GeAs4Te7 (P-3m1) | r2SCAN+rVV10 | % change in a per 1% change in cell volume 0.13 | linear strain along c (%) per 1% increase in volume 0.75
Sc5Si2.25Sn0.75 (P6_3/mcm), random-alloy phase | r2SCAN | formation energy from the elements -0.78 eV per atom
Tm3Cu4Ge4 (Immm) | r2SCAN | bulk modulus B0 113 GPa
La2Ti3VO10 (I-4m2) | r2SCAN | total magnetic moment per atom 0.00 Bohr magnetons per atom
Ni2SeS (Cmm2) | r2SCAN | interband part of Im ε(ω) at a photon energy of 3 eV 4.3 | interband part of Im ε(ω) at a photon energy of 5 eV 3.5
GdAl22O34 (P-1) | r2SCAN | total magnetic moment per atom 0.00 Bohr magnetons per atom
Cs2LiMn(CN)6 (Fm-3m) | r2SCAN | relative change in magnetic moment per unit volumetric strain, (dM/M)/(dV/V) 0.00 | incompressibility K 26.9 GPa
RbAg4Br7 (Immm) | r2SCAN+rVV10 | interband part of Im ε(ω) at a photon energy of 3 eV 0.17 | interband part of Im ε(ω) at a photon energy of 5 eV 2.6
CdZn2STe2 (11-20) surface (P3m1), 4.2 Å film | r2SCAN+SOC | surface electron affinity 3.13 eV
filled skutterudite YbFe4Sb12 | r2SCAN | rigidity modulus 54.5 GPa | Young's modulus of elasticity 131 GPa | Poisson coefficient 0.20 | mass per unit volume 7.96 g/cm³ | incompressibility K 74.2 GPa | universal elastic anisotropy (AU) 0.35
Ru2B3 (P6_3/mmc) | revTPSS | calculated energy gap 0.00 eV
Pt5SiAs (P4/mmm) | AM05 | calculated energy gap 0.00 eV
Mn3FeP2 (Pmc2_1) | r2SCAN | electron occupation of the 3d subshell per manganese atom 5.8 | centre of gravity of the occupied Mn 3d states with respect to the Fermi energy -2.82 eV | electron occupation of the 3d subshell per iron atom 6.9 | centre of gravity of the occupied Fe 3d states with respect to the Fermi energy -2.75 eV | electron occupation of the 3p subshell per phosphorus atom 3.9 | centre of gravity of the occupied P 3p states with respect to the Fermi energy -5.54 eV
Hf4Se7S (Cm) | r2SCAN+rVV10 | formation energy from the elements -1.58 eV per atom
chalcopyrite BeSiP2, hydrogen in an interstitial position | r2SCAN, against HSE06's band edges | donor depth below Ec 0.52 eV | EA − EV 1.35 eV | trap depth of the deepest defect level, relative to the nearest band edge 0.52 eV | defect formation energy of the +1 hydrogen interstitial at the valence band edge with respect to gaseous H2 0.93 eV
HfTiSi2 (C2) | WC | mean density of states in a window of roughly ±0.4 eV centred on EF 0.398 states/eV per atom